Calculated properties

Task: estimate the r2SCAN+SOC result for ZnIn2 (space group I4/mcm).
Answer: cell volume 264.5 Å³, number of atoms in the cell 12 and volume per atom 22.04 Å³

Task: estimate the DFT-PBE result for CuZr (space group Pm-3m).
Answer: cell volume V 35.00 Å³, number of atoms in the cell 2 and volume per atom 17.50 Å³

Q: What does DFT-r2SCAN give for SrZn2O(TeO3)2 (space group R32)?
A: The volume of the unit cell (hexagonal axes, Z = 3) is 637.9 Å³.

Q: What does DFT-PBEsol give for MgBeSe2 (space group Pmc21)?
A: The cell volume V (8 atoms) is 169.7 Å³ and the volume per atom is 21.21 Å³.

Q: What does DFT-r2SCAN give for Cs2K2OAt2 (space group I4/mmm)?
A: The unit cell volume (Z = 2) is 593.6 Å³.

Q: What does SevenNet-l3i5 (machine-learned potential) give for In5Ga3Bi8 (space group C2/m)?
A: The volume of the unit cell is 958.4 Å³ and the number of formula units Z is 2.

Q: What does DFT-HSE06 give for aktashite (Cu6Hg3As4S12)?
A: The cell volume (hexagonal axes, 75 atoms) is 1558 Å³ and the volume per atom is 20.78 Å³.

Task: estimate the DFT-r2SCAN result for CrNi5C2N2 (space group Cm).
Answer: unit cell volume 174.1 Å³ and number of formula units Z 2

Q: What does SevenNet-0 (machine-learned potential) give for LaNiAgGa (space group R3m)?
A: The unit cell volume (hexagonal axes, Z = 3) is 246.8 Å³ and the volume per atom is 20.57 Å³.

Task: estimate the MACE-MPA-0 (machine-learned potential) result for M-fergusonite SmNbO4.
Answer: conventional cell volume 322.2 Å³ and number of formula units Z 4

Q: What does MACE-MPA-0 (machine-learned potential) give for RbLiIrCl6 (space group P312)?
A: The unit cell volume is 273.5 Å³ and the number of formula units Z is 1.

Task: estimate the DFT-r2SCAN result for YbClF (space group P4/nmm).
Answer: volume of the unit cell 103.0 Å³ and number of formula units Z 2

Q: What does SevenNet-0 (machine-learned potential) give for TaRuNiPt (space group Pmmm)?
A: The unit cell volume is 57.98 Å³ and the number of atoms in the cell is 4.

Task: estimate the r2SCAN+rVV10 result for LiBeBN2 (space group Cmme).
Answer: unit cell volume (20 atoms) 196.2 Å³ and volume per atom 9.810 Å³

Task: estimate the DFT-r2SCAN result for MgBeSi2P4 (space group I-4).
Answer: conventional cell volume (Z = 2) 300.2 Å³ and volume per atom 18.76 Å³

Task: estimate the DFT (LDA) result for Li2MgZnAs2 (space group P-4m2).
Answer: cell volume V 105.0 Å³, number of formula units Z 1 and volume per atom 17.50 Å³

Q: What does DFT-r2SCAN give for CaTiRhAgBi3 (space group Pmm2)?
A: The unit-cell volume (14 atoms) is 349.9 Å³ and the volume per atom is 24.99 Å³.

Task: estimate the DFT-PBEsol result for HfTaO4 (space group C2/m).
Answer: conventional cell volume 328.5 Å³ and number of formula units Z 4

Task: estimate the MACE-MPA-0 (machine-learned potential) result for Si2Bi2O (space group I4/mmm).
Answer: volume of the unit cell (10 atoms) 322.1 Å³

Task: estimate the DFT-r2SCAN result for Fe3Pt (space group P-6m2).
Answer: cell volume V (Z = 1) 53.04 Å³

Q: What does DFT-PBE give for NaCl-type CdSe?
A: The unit cell volume is 189.8 Å³ and the number of formula units Z is 4.

Q: What does HISS+SOC give for WO3 (space group Pm-3m)?
A: The cell volume (Z = 1) is 53.29 Å³.

Task: estimate the DFT-HSE06 result for In2B4P3Sb3 (space group P3m1).
Answer: volume of the conventional unit cell 230.5 Å³ and number of formula units Z 1

Q: What does MACE-MPA-0 (machine-learned potential) give for PuIr2Si2 (space group P4/nmm) (remark: not the ground state)?
A: The cell volume (Z = 2) is 170.8 Å³.

Q: What does MACE-MPA-0 (machine-learned potential) give for SrPbTiSnS6 (space group F-43m)?
A: The unit cell volume is 930.9 Å³ and the number of atoms in the cell is 40.

Q: What does rev-vdW-DF2 give for AlB2P3 (space group Fmm2)?
A: The unit cell volume is 455.9 Å³ and the number of formula units Z is 4.

Q: What does DFT-r2SCAN give for Hf2Nb2Rh (space group I4/mmm)?
A: The unit cell volume is 182.8 Å³, the number of atoms in the cell is 10 and the volume per atom is 18.28 Å³.

Q: What does r2SCAN+rVV10 give for B2NSb (space group P-6m2)?
A: The volume of the unit cell is 62.38 Å³ and the number of atoms in the cell is 4.

Task: estimate the DFT-PBEsol result for Hf3N4 (space group I-43d).
Answer: volume of the unit cell 425.2 Å³, number of atoms in the cell 28 and volume per atom 15.19 Å³

Task: estimate the DFT-r2SCAN result for K2NaZnF6 (space group Fm-3m).
Answer: unit cell volume 562.2 Å³ and number of formula units Z 4

Q: What does CHGNet 0.3.0 (machine-learned potential) give for 6H-ZnS (space group P63mc)?
A: The volume of the unit cell (Z = 6) is 242.8 Å³.

Q: What does PET-OMat-S (machine-learned potential) give for Pd3In7 (space group Im-3m)?
A: The volume of the conventional unit cell is 891.4 Å³, the number of atoms in the cell is 40 and the volume per atom is 22.28 Å³.